Q: What does AFQMC on cohesion (with the RPA's size correction) give for ZrGe2O6 [P-31m]?
A: The auxiliary-field QMC cohesive energy E_coh is 5.893 eV atom⁻¹ and the fraction of the cohesive energy due to electron correlation is 38 %.

Q: What does AFQMC on cohesion (with the RPA's size correction) give for Ca2MgP2 [Cmc21]?
A: The auxiliary-field QMC cohesive energy E_coh is 3.66 eV atom⁻¹ and the fraction of the cohesive energy due to electron correlation is 38 %.